With DFT (LDA), we obtain for LaScGa$_{2}$ (space group P4/mmm) a volume of the unit cell of 83.71 Å³, a number of formula units Z of 1 and a volume per atom of 20.93 Å³.
Calculations on dilithium hexafluorozirconate (space group P$\bar{3}$1m) with DFT-PBEsol yield a volume of the unit cell of 99.08 Å³ and a number of atoms in the cell of 9.
With DFT (r2SCAN), we obtain for BaTi2PdAs4 (space group P-1) a volume of the unit cell (Z = 8) of 1380 Å³ and a volume per atom of 21.57 Å³.
Calculations on La$_{2}$YFe$_{2}$RuSi$_{6}$ (space group C2/m) with hybrid DFT (HSE06) yield a volume of the unit cell (24 atoms) of 424.4 Å³.
Calculations on ScZrRuPt (space group F$\bar{4}$3m) with hybrid DFT (HSE06) yield a volume of the unit cell of 278.2 Å³ and a number of formula units Z of 4.
With DFT (r2SCAN), we obtain for Ti$_{2}$WSi$_{6}$ (space group C222) a volume of the unit cell of 246.4 Å³, a number of formula units Z of 2 and a volume per atom of 13.69 Å³.
Calculations on Ga$_{2}$InBAs$_{4}$ (space group Pm) with GFN1-xTB (tight binding) yield a volume of the unit cell (8 atoms) of 169.4 Å³.
With HISS, we obtain for ZnCuAg4 (space group C2/m) a volume of the unit cell of 195.0 Å³ and a number of formula units Z of 2.
With DFT-PBE, we obtain for PbHg$_{2}$Zn$_{2}$S$_{5}$ (space group Imm2) a volume of the unit cell (20 atoms) of 506.3 Å³.
Calculations on Hf$_{2}$ZrSn$_{2}$Se$_{10}$ (space group P$\bar{3}$m1) with r2SCAN+D3(BJ) yield a volume of the unit cell of 385.3 Å³, a number of formula units Z of 1 and a volume per atom of 25.68 Å³.
Calculations on ScAsO$_{3}$ (space group R3m) with WC yield a volume of the unit cell (hexagonal axes) of 215.5 Å³ and a number of formula units Z of 3.
Calculations on Ru2O5 (space group C2/c) with DFT (r2SCAN) yield a volume of the unit cell (28 atoms) of 296.0 Å³.
With revTPSS, we obtain for MoPt2-type VPt$_{2}$ a volume of the unit cell of 85.14 Å³ and a number of atoms in the cell of 6.
Calculations on SbS (space group P6$_{3}$/mmc) with SCAN yield a volume of the unit cell of 90.45 Å³ and a number of atoms in the cell of 4.
With DFT-PBEsol, we obtain for Na$_{3}$Y$_{3}$Se$_{5}$S (space group Cm) a volume of the unit cell (Z = 2) of 586.7 Å³ and a volume per atom of 24.45 Å³.
With r2SCAN+rVV10, we obtain for Bi3SbS6 (space group P21/m) a volume of the unit cell of 519.0 Å³ and a number of formula units Z of 2.